Simulation summary

crystal & symmetry & case & functional & result \\
\hline
Ag$_3$MgSc & Cmcm, No. 63 & - & r²SCAN & E$_{hull}$ 36 meV atom⁻¹; cohesion energy 3.09 eV/atom; DOS at E$_F$ 0.51 per eV per atom; band-structure Sommerfeld coefficient γ$_{band}$ 6.00 mJ/(mol K²); crystallographic density D$_x$ 7.09 g cm⁻³ \\
Zn$_3$Pt$_4$Mn$_2$ & C2/m, No. 12 & - & r²SCAN & E$_{hull}$ 50 meV atom⁻¹; cohesion energy 4.33 eV/atom; DOS at E$_F$ 0.28 per eV per atom; band-structure Sommerfeld coefficient γ$_{band}$ 6.03 mJ/(mol K²); crystallographic density D$_x$ 13.87 g cm⁻³; spin-orbit-corrected formation energy per atom -0.577 eV/atom \\
Pt2NiCuAl2 & R3m & +4.5% shear strain between [1-100] and [11-20] & PBEsol+DMFT & γ 10.980 mJ/(mol K²) \\
Fe5Co3 & Imm2 & - & r²SCAN & E$_{hull}$ 29 meV atom⁻¹; cohesion energy 4.84 eV/atom; DOS at E$_F$ 0.36 per eV per atom; band-structure Sommerfeld coefficient γ$_{band}$ 6.80 mJ/(mol K²); crystallographic density D$_x$ 8.28 g cm⁻³ \\